Calculated properties

magnesium aluminate spinel, temperature: 300; r²SCAN; maximum over directions of the r2SCAN lattice thermal conductivity (LTC) at room temperature 35.79 W/m-K; lattice contribution to the thermal conductivity at room temperature (directional average, single isotope per element, r2SCAN + BTE) 36.24 W/m-K; fractional four-phonon contribution to the inverse lifetime of heat-carrying phonons at room temperature from Boltzmann transport theory at the r2SCAN level 2.7 %; phonon mean free path at 50% cumulative lattice thermal conductivity at room temperature (BTE, r2SCAN) 87.1 nm; κ_lat along the a axis at room temperature from the phonon Boltzmann equation in r2SCAN 35.79 W/m-K; lattice thermal cond. κ_latt ∥ b (T = 300 K, r2SCAN, Boltzmann eq.) 35.79 W/m-K [lab value: thermal conductivity 15.1 W/(m K) (spinel, ceramic)]